Calculated properties

Cu3Ag intermetallic (space group No. 12) was studied in r2SCAN, where its optical absorption per unit volume of a small spherical particle in water between 400 and 700 nm equals 31 μm²/μm³ and its optical absorption per unit volume of a small spherical particle in water between 700 and 1350 nm equals 0.75 μm²/μm³.